Li3SbS4 (I-42m)
functional: r²SCAN
quadrupole coupling size (S): 34.3 MHz
highest NQR line (S): 17.2 MHz

Sc6PdIn2 (P-62m)
functional: r²SCAN
quadrupole coupling size (In): 349 MHz
highest NQR line (In): 58.1 MHz